- GaCu4Ca2Ge3 in P-4m2, #115: r2SCAN meta-GGA volume of the conventional unit cell (10 atoms) 171.4 Å³
- Cu2TeBr2 in Pmmm, #47: DFT-LDA volume of the conventional unit cell (Z = 1) 136.4 Å³, volume per atom 27.29 Å³
- YK2SbTe4 in P2/m, #10: DFT (PBEsol) volume of the conventional unit cell (Z = 1) 276.5 Å³
- Sn7Rh2Y3 in Cmmm, #65: r2SCAN meta-GGA volume of the conventional unit cell (Z = 2) 578.9 Å³, volume per atom 24.12 Å³
- NiK2F2Br2 in C2/m, #12: DFT (PBEsol) volume of the conventional unit cell 302.4 Å³, number of formula units Z 2, volume per atom 21.60 Å³
- K3CO3F in R-3c, #167: r2SCAN meta-GGA volume of the conventional unit cell (hexagonal axes) 768.0 Å³, number of formula units Z 6
- Cd4Se2STe in Pm, #6: r2SCAN meta-GGA volume of the conventional unit cell (8 atoms) 235.6 Å³
- OsInLi4O6 in C2, #5: r2SCAN meta-GGA volume of the conventional unit cell (24 atoms) 235.4 Å³
- VTi2Si3 in Amm2, #38: DFT (PBEsol) volume of the conventional unit cell 164.2 Å³, number of atoms in the cell 12
- Ti2ZrHfPb4O12 in I4mm, #107: DFT (PBEsol) volume of the conventional unit cell 536.1 Å³, number of atoms in the cell 40
- B2 NbRu in Pm-3m: DFT (PBEsol) volume of the conventional unit cell (Z = 1) 30.88 Å³
- pyrochlore-type lanthanum zirconium oxide: DFT (PBEsol) volume of the conventional unit cell 1238 Å³, number of formula units Z 8
- Ni3CuCo16Ti4 in P-43m, #215: r2SCAN meta-GGA (remark: doubtful) volume of the conventional unit cell 284.2 Å³, number of atoms in the cell 24
- Ni2La3B2N3 in I4/mmm, #139: r2SCAN meta-GGA volume of the conventional unit cell (Z = 2) 281.2 Å³
- EuZn5Ga in P63/mmc: PBE+U volume of the conventional unit cell 512.4 Å³, number of formula units Z 4
- Sn2Ir2Sr in I4/mmm, #139: r2SCAN meta-GGA volume of the conventional unit cell 225.7 Å³, number of atoms in the cell 10
- GeS2 in Fdd2: r2SCAN meta-GGA volume of the conventional unit cell 2002 Å³, number of atoms in the cell 72
- rocksalt zinc monosulfide in Fm-3m, #225: HISS volume of the conventional unit cell 129.4 Å³, number of formula units Z 4, volume per atom 16.18 Å³
- Cs2ScGaSe4 in Fddd: r2SCAN+rVV10 volume of the conventional unit cell 2244 Å³, number of atoms in the cell 64
- TaNbS4 in R3m: DFT-LDA volume of the conventional unit cell (hexagonal axes) 317.1 Å³, number of formula units Z 3
- KMg4SbBi2 in P4/mmm, #123: r2SCAN meta-GGA volume of the conventional unit cell 251.7 Å³, number of formula units Z 1
- CaTi2O4-type magnesium aluminium oxide: MACE-MPA-0 (machine-learned potential) volume of the conventional unit cell 247.0 Å³, number of formula units Z 4, volume per atom 8.822 Å³
- MgSc2S4 thiospinel: PET-OMAD-S (machine-learned potential) volume of the conventional unit cell 1184 Å³, number of atoms in the cell 56
- CaMgZn2Se4 in P1: HSE06 hybrid DFT volume of the conventional unit cell (Z = 2) 436.6 Å³, volume per atom 27.28 Å³